DFT results

Crystal, Symmetry, Method, Result
YCuMo2O8, P-1, PBEsol, cell volume V (12 atoms) 149.5 Å³
Ca4CI4, "I4/mmm, No. 139", PBEsol, unit cell volume (18 atoms) 510.7 Å³
AsGa2AlSb4, "P-4m2, No. 115", PBEsol, volume of the unit cell 240.1 Å³; number of atoms in the cell 8; volume per atom 30.02 Å³
MoB2Te4, "P-6m2, No. 187", r2SCAN+rVV10, volume of the conventional unit cell (7 atoms) 159.8 Å³
Cs7AsS2, Immm, HSE06+D3, volume of the unit cell 828.8 Å³; number of formula units Z 2; volume per atom 41.44 Å³
ScPt2Sn, "Cmcm, No. 63", r2SCAN, cell volume (16 atoms) 297.4 Å³
Cd6SeTe5, "P3m1, No. 156", PBEsol, cell volume V 397.7 Å³; number of formula units Z 1; volume per atom 33.14 Å³
K3NbWO7, "Pnnm, No. 58", r2SCAN+rVV10, cell volume (48 atoms) 671.5 Å³